Computed values

Crystal  Symmetry  Functional  Result
Ca3Pd4Al4  Immm  DFT-r2SCAN  elastic constant (C11) 131 GPa; elastic constant (C12) 71.7 GPa; elastic constant (C13) 59.4 GPa; elastic constant (C22) 124 GPa; elastic constant (C23) 54.8 GPa; elastic constant (C33) 140 GPa
LaY3N4  P2/c  DFT-r2SCAN  elastic constant (C46) -1.0 GPa
BaGeV2O8  C2/m  DFT-r2SCAN  elastic constant (C46) -5.8 GPa
NiSeO2  Pm  r2SCAN+U  elastic constant (C11) 140 GPa; elastic constant (C12) 64.3 GPa; elastic constant (C13) 26.4 GPa; elastic constant (C22) 130 GPa; elastic constant (C23) 15.0 GPa; elastic constant (C33) 74.0 GPa
Sc2Pt3CuSi4  P-4m2  DFT-r2SCAN  elastic constant (C11) 206 GPa; elastic constant (C12) 108 GPa; elastic constant (C13) 154 GPa; elastic constant (C33) 244 GPa; elastic constant (C44) 58.6 GPa; elastic constant (C66) 53.1 GPa
CaPtIn2  Cmcm  DFT-r2SCAN  elastic constant (C11) 123 GPa; elastic constant (C12) 51.6 GPa; elastic constant (C13) 72.0 GPa; elastic constant (C22) 105 GPa; elastic constant (C23) 50.9 GPa; elastic constant (C33) 104 GPa
L21 YCu2In  -  DFT-r2SCAN  elastic constant (C11) 140 GPa; elastic constant (C12) 71.4 GPa; elastic constant (C44) 48.1 GPa
Y2Zn2Sn  Cmmm  DFT-r2SCAN  elastic constant (C44) 39.8 GPa; elastic constant (C55) 44.1 GPa; elastic constant (C66) 47.3 GPa
C3H6BiN9O  P21/c  r2SCAN+rVV10  elastic constant (C46) -0.5 GPa
GeAs2Te4  R-3m  r2SCAN+rVV10  elastic constant (C11) 103 GPa; elastic constant (C12) 21.8 GPa; elastic constant (C13) 24.5 GPa; elastic constant (C33) 42.7 GPa; elastic constant (C44) 29.7 GPa; elastic constant (C14) 14.5 GPa
Mo3FeB3  Cmcm  DFT-r2SCAN  elastic constant (C11) 501 GPa; elastic constant (C12) 212 GPa; elastic constant (C13) 174 GPa; elastic constant (C22) 505 GPa; elastic constant (C23) 202 GPa; elastic constant (C33) 521 GPa
Tm2(C2O4)3·6H2O  P-1  r2SCAN+rVV10  elastic constant (C45) 9.1 GPa; elastic constant (C46) -6.0 GPa; elastic constant (C56) -6.2 GPa
Ag2Cr2O7  P-1  DFT-r2SCAN  elastic constant (C45) 0.7 GPa; elastic constant (C46) -0.4 GPa; elastic constant (C56) 2.6 GPa
CuC3N7H4  P-1  r2SCAN+rVV10  elastic constant (C44) 12.8 GPa; elastic constant (C55) 3.7 GPa; elastic constant (C66) 7.7 GPa; elastic constant (C14) 2.6 GPa; elastic constant (C15) -3.8 GPa; elastic constant (C16) -1.4 GPa
La4GeTe3  I4/mmm  r2SCAN+rVV10  elastic constant (C11) 154 GPa; elastic constant (C12) 13.9 GPa; elastic constant (C13) 14.6 GPa; elastic constant (C33) 146 GPa; elastic constant (C44) 18.1 GPa; elastic constant (C66) 19.7 GPa
C11H8N2S  P2_1  r2SCAN+rVV10  elastic constant (C11) 20.8 GPa; elastic constant (C12) 8.3 GPa; elastic constant (C13) 7.9 GPa; elastic constant (C22) 16.0 GPa; elastic constant (C23) 7.6 GPa; elastic constant (C33) 17.1 GPa
Hf4Ru7As6  Im-3m  DFT-r2SCAN  elastic constant (C11) 333 GPa; elastic constant (C12) 152 GPa; elastic constant (C44) 92.0 GPa
Ca2NiN2  C2/m  DFT-r2SCAN  elastic constant (C46) -2.7 GPa
LaMn6GaGe5  Amm2  DFT-r2SCAN  elastic constant (C11) 240 GPa; elastic constant (C12) 42.9 GPa; elastic constant (C13) 37.7 GPa; elastic constant (C22) 128 GPa; elastic constant (C23) 25.6 GPa; elastic constant (C33) 121 GPa
LuSBr  Pmmn  r2SCAN+rVV10  elastic constant (C11) 87.1 GPa; elastic constant (C12) 21.1 GPa; elastic constant (C13) 11.1 GPa; elastic constant (C22) 132 GPa; elastic constant (C23) 13.5 GPa; elastic constant (C33) 19.3 GPa
Ru3CuAl4  Pmmm  DFT-r2SCAN  elastic constant (C44) 113 GPa; elastic constant (C55) 128 GPa; elastic constant (C66) 133 GPa
Ta6Mo2Rh  C2/m  DFT-r2SCAN  elastic constant (C11) 371 GPa; elastic constant (C12) 170 GPa; elastic constant (C13) 157 GPa; elastic constant (C22) 376 GPa; elastic constant (C23) 171 GPa; elastic constant (C33) 372 GPa
Sr2CaAg2Al7  R-3m  DFT-r2SCAN  elastic constant (C11) 111 GPa; elastic constant (C12) 34.3 GPa; elastic constant (C13) 36.9 GPa; elastic constant (C33) 130 GPa; elastic constant (C44) 41.0 GPa; elastic constant (C14) -3.2 GPa
CaCo4O8  C2/m  r2SCAN+U  elastic constant (C44) 33.3 GPa; elastic constant (C55) 27.1 GPa; elastic constant (C66) 103 GPa; elastic constant (C15) 5.7 GPa; elastic constant (C25) -7.6 GPa; elastic constant (C35) -0.7 GPa